At the r2SCAN+rVV10 and r2SCAN level, ferrielectric CIPS shows a max. thickness-shear k² of 3.6 %, a maximum e31,f of 0.21 C m⁻² and a maximum thin-film energy harvesting figure of merit of 0.5 GPa.
At the r2SCAN with spin–orbit coupling level, p-type conduction in monoclinic thallium oxide (Tl₄O₃) [P2₁/m] (remark: The undoped crystal's own electrons and holes change the coefficient by 10 μV/K or more up to 10¹⁸ per cm³ at 900 K, and the second set's often at heavier doping and lower temperature too. Those values hang on the gap, and on giving electrons and holes the same relaxation time. r2SCAN usually makes a gap too narrow. HSE06 gives these bands a gap of 1.19 eV) shows a thermopower S with 1e+18 carriers/cm³ at 900 K of 201 μV K⁻¹, a thermopower S with 1e+19 carriers/cm³ at 900 K of 498 μV K⁻¹, a thermopower S with 1e+20 carriers/cm³ at 900 K of 315 μV K⁻¹ and a thermopower S with 1e+21 carriers/cm³ at 900 K of 146 μV K⁻¹.